Simulation summary

[r²SCAN+rVV10] Fm-3m Pt(100)/I-4 Cu2ZnGeTe4(001) (remark: this method failed a lab check: work of separation): work of separation = 2.49 J/m²
[r²SCAN+rVV10] P4_2/mnm Ti2N(111)/P-6m2 WN(10-10): work of separation = 4.24 J/m², shortest distance across = 1.94 Å, contact potential = -0.77 eV
[r²SCAN+rVV10] I-42m Cu2HgGeS4(001) on R-3m Ba3V2O8(01-12): work of separation = 0.66 J/m², shortest distance across = 1.93 Å, interface dipole = 1.35 eV
[r²SCAN+rVV10] Pnma Sb2Se3(100)/F-43m CdTe(110): work of separation = 0.188 J/m², shortest distance across = 2.88 Å, interface dipole = -0.178 eV